According to r²SCAN, ScNi9Al2 (P4/mmm, No. 123) has a PDOS(EF) of scandium 3d orbitals per eV per atom of Sc of 0.19, a PDOS(EF) of nickel 3d orbitals per eV per atom of Ni of 0.67 and a PDOS(EF) of aluminum 3p orbitals per eV per atom of Al of 0.12.